DFT results

r²SCAN gives rhombohedral intermetallic BaPtAl2 (space group R-3m) a hyperbolic window width of 0.30 eV and a mean imaginary dielectric constant ε₂ due to interband transitions at wavelengths of 800 to 2500 nm of 20. r2SCAN+rVV10 predicts that rhombohedral lanthanum titanium arsenide LaTiAs2 (space group R-3m) (remark: the magnetic order is undecided) has a magnetic moment of 0.0 μB per atom. r²SCAN gives monoclinic ordered Ga0.5Al0.5 (space group C2/m) a first-neighbor distance r(Ga–Al) of 2.84 Å. GGA-PBEsol gives Pt8Sn (space group I4/mmm) a lowest zone-centre optic mode frequency (negative when imaginary) of 84.76 1/cm. r²SCAN predicts that Ba2MgSbO6 (space group Fm-3m) has an O NQR frequency ν_NQR (highest line) of 1.10 MHz. HSE gives Fe on Hf's site in HfS2 (space group R-3m) a trap level E_t − E_v (0/−) of 0.20 eV, a trap depth E_c − E_t (0/−) of 1.58 eV, a trap level E_t − E_v (−/2−) of 1.41 eV and a trap depth E_c − E_t (−/2−) of 0.37 eV. GLLB-SC predicts that trigonal calcium magnesium arsenide CaMg2As2 (space group P-3m1) (at the lattice parameters of CaMg2P2) has a calculated minimum direct energy gap of 3.424 eV. HSE gives rutile-type magnesium hydride a calculated minimum direct band gap of 5.78 eV and a bandgap calculated with spin–orbit coupling (SOC) of 4.85 eV. r2SCAN+rVV10 predicts that tetragonal Ba5As3O (space group I4/mcm) has a magnetic moment of 0.0 μB per atom. HSE06+SOC predicts that electrons as charge carriers in rhombohedral sodium yttrium sulfide (space group R-3m) has a thermoelectric power (TEP) at 600 K with doping of 1e+18 per cubic centimetre of -625 uV/K, a thermoelectric power (TEP) at 600 K with doping of 1e+19 per cubic centimetre of -427 uV/K, a thermoelectric power (TEP) at 600 K with doping of 1e+20 per cubic centimetre of -235 uV/K and a thermoelectric power (TEP) at 600 K with doping of 1e+21 per cubic centimetre of -83 uV/K. r²SCAN predicts that tetragonal lithium barium protactinium oxide Li2BaPa2O7 (space group I4/mmm) has a m* of holes parallel to the (001) plane of 2.0 m₀ and a hole effective mass along [001] of 1.5 m₀. SevenNet-l3i5 (machine-learned potential) predicts that rhombohedral scandium manganese sulfide ScMn3S4 (space group R-3m) has a ΔH_f of -0.9 eV/atom. r²SCAN gives the orthorhombic lanthanum chromium sulfide LaCrS3(101) surface (space group Pnma) (S termination above La) a surface formation energy of 0.8 J/m². r²SCAN predicts that NdIr5 (space group P6/mmm) has a 5d-projected local density of states at the Fermi level per eV per neodymium atom of 0.36 and a 5d-projected local density of states at the Fermi level per eV per iridium atom of 1.26. r2SCAN+U gives orthorhombic niobium molybdenum oxide NbMoO4 (space group Cmmm) a number of 4d electrons per niobium atom in filled states of 2.5, a mean energy of the filled niobium 4d states measured from the valence band edge of -5.53 eV, a number of 4d electrons per molybdenum atom in filled states of 4.0, a mean energy of the filled molybdenum 4d states measured from the valence band edge of -2.87 eV, a number of 2p electrons per oxygen atom in filled states of 4.9 and a mean energy of the filled oxygen 2p states measured from the valence band edge of -4.25 eV. r2SCAN+rVV10 gives trigonal ordered Zr0.5Hf0.5S1.5Te0.5 (space group P3m1) (under biaxial strain of +1% in the (0001) plane, other dimensions fixed) an average nearest-neighbor distance of 2.618 Å, a shortest bond length from Zr to its first coordination sphere of 2.542 Å and a longest Zr bond length in the first coordination shell of 2.542 Å. r²SCAN predicts that monoclinic yttrium cobalt selenide Y4CoSe3 (space group P2/c) has a shear elastic modulus of 42.6 GPa, an elastic modulus (E) of 106 GPa, a Poisson's ratio of 0.24, a crystal density of 5.59 g/cc, a bulk modulus −V(∂P/∂V) of 68.7 GPa and a Ranganathan–Ostoja-Starzewski anisotropy index of 0.28. HSE predicts that cubic intermetallic CsRbKBi (space group F-43m) (at the lattice parameters of CsRbKSb) has a calculated minimum direct energy gap of 1.101 eV. r²SCAN gives triclinic intermetallic Ti2Ta2Nb5 (space group P-1) a magnitude of C_Q(Ta) of 405 MHz and a Ta NQR frequency ν_NQR (highest line) of 84.8 MHz. r²SCAN gives hexagonal intermetallic MnPd3 (space group P63/mmc) a m(Mn) of 4.20 μB and a m(Pd) of 0.26 μB. Experiment gives MnPd3 (tetragonal, I4/mmm) an ordered moment of 4.1 μB (for Mn, 77 K). Experiment gives MnPd3 (phase not stated) an ordered moment of 0.2 μB (for Pd, neutron diffraction). r²SCAN gives NaAlMo2O8 (space group C2/c) an elastic tensor component C46 of -7.5 GPa. r²SCAN gives tetragonal strontium rhodium germanide SrRh2Ge2 (space group I4/mmm) a small-sphere absorption in water over the 400–700 nm range of 17 μm²/μm³ and a small-sphere absorption in water over the 700–1350 nm range of 6.8 μm²/μm³. r2SCAN+U gives orthorhombic copper mercury palladium oxide CuHgPdO4 (space group Imma) an E_above_hull of 5 meV/atom, a crystal density of 8.38 g/cc and a spin-orbit-corrected formation energy per atom of -0.624 eV/atom. HSE06+SOC predicts that electrons as charge carriers in orthorhombic intermetallic CaIrIn4 (space group Pmma) has a thermoelectric power (TEP) at 600 K with doping of 1e+18 per cubic centimetre of 2 uV/K, a thermoelectric power (TEP) at 600 K with doping of 1e+19 per cubic centimetre of 2 uV/K, a thermoelectric power (TEP) at 600 K with doping of 1e+20 per cubic centimetre of 2 uV/K and a thermoelectric power (TEP) at 600 K with doping of 1e+21 per cubic centimetre of 5 uV/K.